Calculated properties

[EAM (force field)] FeCo2NiPd [P1]: unit cell volume (5 atoms) = 60.17 Å³
[r²SCAN] hexagonal Li2TcSi3 [P6_3/mmc, #194]: cell volume V (12 atoms) = 175.9 Å³, volume per atom = 14.66 Å³
[r²SCAN] K2Nb3SbO11 [R-3c]: conventional cell volume (hexagonal axes, Z = 6) = 1260 Å³
[SevenNet-0 (machine-learned potential)] monoclinic HfSi3O8 [C2, #5]: unit-cell volume (24 atoms) = 454.5 Å³